At the r²SCAN level, VCrRuSi (F-43m) shows an energy above the convex hull of 34 meV/atom, an atomization energy per atom of 5.25 eV/atom, a density of states at the Fermi level of 0.43 per eV per atom, an unenhanced Sommerfeld coefficient γ of 4.08 mJ/(mol K²) and a calculated density of 7.72 g/cm^3.